We ran r2SCAN+rVV10 on Ba4RhAsI2 in P2/m and found that its hull distance is 0.0 meV/atom, its cohesive energy of the solid is 3.94 eV/atom, its mass per unit volume is 5.21 g/cm3 and its spin-orbit-corrected formation energy per atom is -1.349 eV/atom.

Experimentally, Fe (Im-3m) has a saturation moment per atom of 2.22 μB (ground state). When hcp Fe in P63/mmc is calculated with r²SCAN, the net spin moment is 2.8 μB per atom.

We ran r2SCAN+rVV10 on orthorhombic Ti$_{6}$Ge$_{5}$(011) on cubic CsH(111) (remark: this method failed a lab check: work of separation) and found that its W$_{sep}$ is 0.60 J/m^2.

We ran r2SCAN with HSE06 band edges on O substituting for Te in CoGeTe in Pbca and found that its 0–0 transition energy for electron capture starting from charge state 0 is 0.40 eV, its relaxation energy E$_{rel}$ (electron capture, initial charge 0) is 0.09 eV, its PL peak position for radiative electron capture by the 0 charge state is 0.31 eV and its full width at half maximum of the emission band at room temperature for electron capture at charge 0 is 0.16 eV.

We ran r²SCAN on Ni6BAs2 in P-62m and found that its Fermi-level density of states is 0.25 per eV per atom.

When CoCsNpS$_{3}$ in Cmcm is calculated with HSE (remark: HSE06's gap comes out well under the semilocal one, so its electrons may have settled in another state), the computed bandgap energy is 0.0 eV.

When Li$_{2}$RbS$_{4}$V in Ama2 is calculated with r2SCAN+rVV10, the hull distance is 4 meV/atom, the cohesive energy of the solid is 3.98 eV/atom and the mass per unit volume is 2.35 g/cm3.

We ran r2SCAN+rVV10 on RbLi2I3 in Pmn21 and found that its atomic volume is 38 Å3/atom.

When amorphous In-Hf-Ga-O (cation ratio In:Hf:Ga = 50:30:20) is calculated with r2SCAN+rVV10 (remark: a learned potential made the glass), the Born effective charge averaged over Ga atoms is 3.00 e, the Born effective charge averaged over Hf atoms is 4.77 e, the Born effective charge averaged over In atoms is 3.31 e and the Born effective charge averaged over O atoms is -2.24 e.

When a (100)-oriented surface of SnTe$_{4}$Tl$_{2}$Zn in I$\bar{4}$2m is calculated with r²SCAN, the specific surface energy is 0.2 J/m^2.

We ran r2SCAN+rVV10 on As$_{2}$K$_{4}$MnS$_{8}$ in P2/c and found that its electron effective mass for density of states calculations is 8.2 m0, its effective density of states in the conduction band at room temperature is 5.9e+20 cm⁻³, its gap to the next-higher conduction band in the same spin channel is 0.00 eV, its m$_{dh}$* is 13 m0, its effective density of states in the valence band at room temperature is 1.2e+21 cm⁻³ and its VB1–VB2 splitting in the spin channel of the VBM is 0.00 eV.

We ran r²SCAN on Hf$_{3}$Sc$_{5}$ in Pmm2 and found that its number of interstitial electrons per formula unit is 0.50.

We ran r2SCAN+rVV10 on a neutral vacancy on the O sublattice in Ga$_{4}$K$_{2}$O$_{7}$ in P$\bar{3}$1m and found that its ΔM$_{tot}$ per vacancy is 0.00 μB.

When ClHPaSe in R3m is calculated with HSE, the size of the largest magnetic moment inside any protactinium atomic sphere is 0.76 μB.

When CoCr$_{2}$O$_{8}$Rb in P$\bar{1}$ is calculated with r2SCAN+U, the hull distance is 37 meV/atom and the mass per unit volume is 3.58 g/cm3.

When As$_{4}$Pd$_{4}$Sr$_{3}$ in Immm is calculated with r²SCAN, the bulk resistivity times mean free path along the axis where the product is largest is 27.1 ×10⁻¹⁶ Ω m².

Experimentally, Ta (Im-3m) has a work function of 4.15 eV (single crystal, (001) face). When the (001) surface of beta-Ta in P42/mnm (ending in 4 Ta over 11 Ta) is calculated with r²SCAN, the workfunction is 3.7 eV.

We ran rev-vdW-DF2 on HfSe$_{8}$Sn$_{3}$ in P$\bar{3}$m1 (same cell size and shape as VSn$_{3}$Se$_{8}$) and found that its computed bandgap energy is 0.0 eV.

When AuIrSe2 in R-3m is calculated with r2SCAN + spin-orbit coupling (remark: The undoped crystal's own electrons and holes change the coefficient by 10 μV/K or more up to 10¹⁸ per cm³ at 600 K and up to 10¹⁹ at 900 K, and the second set's often at heavier doping and lower temperature too. Those values, of which some even have their sign reversed, hang on the gap, and on giving electrons and holes the same relaxation time. r2SCAN usually makes a gap too narrow. HSE06 gives these bands a gap of 1.40 eV), the intrinsic thermopower at 600 K with a scattering rate proportional to the density of states is -591 uV/K and the intrinsic thermopower at 900 K with a scattering rate proportional to the density of states is -399 uV/K.

When AlC$_{2}$SiTi$_{4}$ in P$\bar{6}$m2 is calculated with MS-B86bl, the density of states N(E) averaged over approximately E$_{F}$ ± 0.4 eV is 0.379 states/eV per atom.

We ran r²SCAN on a (01$\bar{1}$2)-oriented surface of indium fluoride in R$\bar{3}$c (remark: may be polar) and found that its specific surface energy is 1.6 J/m^2.

When a vacancy on the F sublattice in Ag$_{2}$BaF$_{2}$SrTe$_{2}$ in P4mm (in the growth regime where the defect forms most readily) is calculated with r2SCAN with HSE06 band edges, the formation energy in the +1 charge state with the Fermi level at the valence band maximum is 0.48 eV, the formation energy in the 0 charge state with the Fermi level at the valence band maximum is 1.96 eV and the formation energy in the -1 charge state with the Fermi level at the valence band maximum is 4.35 eV.

When AuIn$_{3}$Ni$_{2}$ in Cmmm is calculated with HSE, the computed bandgap energy is 0.0 eV.

We ran r²SCAN on B$_{2}$CErRh$_{2}$ in I4/mmm and found that its Er 5d projected DOS at the Fermi level (states/eV per Er atom) is 0.23, its Rh 4d projected DOS at the Fermi level (states/eV per Rh atom) is 0.52, its B 2p projected DOS at the Fermi level (states/eV per B atom) is 0.14 and its C 2p projected DOS at the Fermi level (states/eV per C atom) is 0.27.

We ran LDA on B$_{6}$NbSc$_{2}$ in P6/mmm (+5.4% [11$\bar{2}$0]/[1$\bar{1}$00] shear strain) and found that its density of states N(E) averaged over approximately E$_{F}$ ± 0.2 eV is 0.191 states/eV per atom.

When AlAu$_{2}$Cu$_{2}$Ga$_{3}$Ta$_{16}$ in I422 is calculated with r²SCAN, the density of states N(E) averaged over approximately E$_{F}$ ± 0.4 eV is 0.609 states/eV per atom and the mixing enthalpy with respect to P422 Ta$_{8}$CuAuGa$_{2}$ and P422 Ta$_{8}$CuAuAl$_{2}$ is 5.158 meV/atom.

When hexagonal C(0001) on monoclinic TaAs$_{2}$(20$\bar{1}$) is calculated with r2SCAN+rVV10, the W$_{sep}$ is 0.371 J/m^2, the shortest interatomic distance across the interface is 3.44 Å and the V$_{CPD}$ is -0.794 eV.

When YSeS in Immm is calculated with HSE06 + spin-orbit coupling, the Seebeck coefficient along a at zero doping and T = 600 K is 1096 uV/K, the Seebeck coefficient along a at zero doping and T = 900 K is 822 uV/K, the b-axis Seebeck coefficient α$_{b}$ (undoped, T = 600 K) is -1066 uV/K, the b-axis Seebeck coefficient α$_{b}$ (undoped, T = 900 K) is -761 uV/K, the Seebeck coefficient S$_{c}$ of the undoped material at 600 K is 510 uV/K and the Seebeck coefficient S$_{c}$ of the undoped material at 900 K is 646 uV/K.

When As$_{2}$CdMgP$_{2}$Sn$_{2}$ in P1 is calculated with GGA-PBEsol, the min. optical phonon freq. at Γ (imag. as negative) is 55.01 cm⁻¹.

We ran GGA-PBEsol on Rb2AsOF5 in I4mm and found that its min. optical phonon freq. at Γ (imag. as negative) is 43.47 cm⁻¹, its average high-frequency dielectric constant is 2.128, its direction-averaged n(0) is 1.459 and its optical anisotropy Δn (n$_{e}$ − n$_{o}$) is 0.014.

We ran r²SCAN on GeP$_{2}$Sr in I$\bar{4}$2d and found that its mass per unit volume is 3.794 g/cm3, its mean NN distance is 2.507 Å, its lattice constant a is 6.963 Å, its lattice parameter c is 8.024 Å and its average distance from the Sr site to its 4 nearest neighbors is 3.071 Å.

We ran r2SCAN+rVV10 on Bi$_{2}$K$_{2}$Rb$_{2}$Zn in R$\bar{3}$m and found that its Bader volume averaged over Rb sites is 35.3 Å3, its Bader volume averaged over K sites is 27.9 Å3, its Bader volume averaged over Zn sites is 32.1 Å3 and its Bader volume averaged over Bi sites is 74.2 Å3.